Simulation summary

| Formula | Symmetry | Case | Theory | Remark | Result |
|---|---|---|---|---|---|
| In$_5$NP$_2$As$_2$ | No. 160 | -2.4% biaxial strain parallel to (0001), zero out-of-plane strain | GGA-PBEsol | - | wavenumber of the lowest-lying optical phonon at the Brillouin zone centre (negative if imaginary) 27.32 cm-1 |
| Ca$_6$Ni$_5$O$_{15}$ | No. 5 | - | r2SCAN+U | - | Ni 3d orbital occupancy per atom 8.0; nickel 3d band centre (filled states only, valence band top at zero) -3.95 eV; O 2p orbital occupancy per atom 5.1; oxygen 2p band centre (filled states only, valence band top at zero) -2.90 eV |
| MgBe$_2$N$_2$ | No. 164 | - | a search for surface states (r2SCAN) | - | theoretical energy range of the band gap covered by surface states 1.66 eV; theoretical energy by which filled surface states extend into the bandgap 0.00 eV; theoretical extent of unoccupied surface states into the band gap 1.66 eV |
| trigonal discandium carbide (01$\bar{1}$1)/tetragonal barium trisulfide (100) | - | - | r2SCAN+rVV10 | - | shortest film–substrate distance 1.79 Å; interface dipole Δ -1.42 eV |
| PdPt$_3$Ge$_8$ | No. 221 | - | SevenNet-l3i5 (machine-learned potential) | - | G$_{VRH}$ 5.70 GPa; Hill Young's modulus E$_H$ 16.75 GPa; elastic constant C$_{11}$ 98.96 GPa; elastic constant C$_{12}$ 90.96 GPa; elastic constant C$_{44}$ 7.22 GPa; ν$_{VRH}$ 0.470 |
| TaZn3 | P-6m2 | - | HSE | without LO-TO splitting | maximum zone-center phonon frequency (no LO-TO splitting) 218 cm-1 |
| Ca$_3$As$_2$P | No. 189 | holes | HSE06 + SOC | - | Seebeck coefficient at 300 K and a carrier concentration of 1e+18 cm⁻³ 397 uV/K; Seebeck coefficient at 300 K and a carrier concentration of 1e+19 cm⁻³ 208 uV/K; Seebeck coefficient at 300 K and a carrier concentration of 1e+20 cm⁻³ 80 uV/K; Seebeck coefficient at 300 K and a carrier concentration of 1e+21 cm⁻³ 28 uV/K |
| LaNiZn$_2$Ga | No. 44 | - | r²SCAN | - | resistivity × MFP, worst axis 19.3 ×10⁻¹⁶ Ω m² |
| Na$_3$TaF$_8$ | No. 15 | - | r²SCAN | - | vibrational free energy F$_{vib}$ at T = 50 K 51 meV atom⁻¹; vibrational free energy F$_{vib}$ at T = 100 K 49 meV atom⁻¹; vibrational free energy F$_{vib}$ at T = 200 K 36 meV atom⁻¹; vibrational free energy F$_{vib}$ at T = 298 K 15 meV atom⁻¹; vibrational free energy F$_{vib}$ at T = 600 K -89 meV atom⁻¹; vibrational free energy F$_{vib}$ at T = 1000 K -284 meV atom⁻¹ |
| SrCu$_2$Ga | No. 166 | - | r²SCAN | - | α²F-weighted log-average phonon energy from r2SCAN 10.2 meV; λ$_L$ (clean limit, r2SCAN) 41 nm; coherence length ξ of the defect-free superconductor calculated with the r2SCAN functional 1794 nm; λ⟨ω²⟩ (r2SCAN) 70 meV² |
| Cs$_3$Rb$_3$Zn$_2$O$_5$ | No. 8 | - | r²SCAN | - | electron effective mass at 6° from [101] 0.38 m₀; effective electron mass in the b direction 0.41 m₀; electron effective mass at 5° from [10$\bar{1}$] 0.48 m₀ |
| Y$_2$Ni$_2$Sb | No. 127 | - | r²SCAN | - | ⟨q$_{Bader}$⟩(Y) 1.59 e; ⟨q$_{Bader}$⟩(Ni) -1.03 e; ⟨q$_{Bader}$⟩(Sb) -1.12 e |
| CuVO$_3$ | No. 204 | - | r²SCAN | - | 3d-projected local density of states at the Fermi level per eV per copper atom 0.27; 3d-projected local density of states at the Fermi level per eV per vanadium atom 0.82; 2p-projected local density of states at the Fermi level per eV per oxygen atom 0.072 |
| Hf$_3$NbO$_8$ | No. 65 | +2% [001] uniaxial strain, lateral dimensions fixed | HSE | doubtful: a missing or small moment may come from starting with too little spin, or none | DOS within ~0.4 eV of E$_F$ 0.248 states/eV per atom |
| HfMn4In | F-43m | - | r²SCAN | - | CIE L* 80; a* -1; CIELAB b* 5; chroma (C*$_{ab}$) 5 |
| LaAu$_5$Ga$_2$Sn | No. 123 | - | r²SCAN | - | Ga 4s orbital occupancy per atom 1.2; normalized first moment of the occupied Ga 4s projected density of states about E$_F$ -7.32 eV; Ga 4p orbital occupancy per atom 2.4; normalized first moment of the occupied Ga 4p projected density of states about E$_F$ -3.50 eV; Sn 5s orbital occupancy per atom 1.8; normalized first moment of the occupied Sn 5s projected density of states about E$_F$ -6.96 eV |